Computed values

KCaNdCl6 [P-31c] by r²SCAN+rVV10 -> cell volume V (Z = 2) 566.1 Å³, volume per atom 31.45 Å³
Mo2SiN [P4/mmm] by GGA-PBEsol -> volume of the conventional unit cell (Z = 1) 50.54 Å³